DFT results

crystal, symmetry, method, average volume per atom [Å3/atom]
ordered InP0.5As0.5, P-4m2, GFN1-xTB (tight binding), 27.3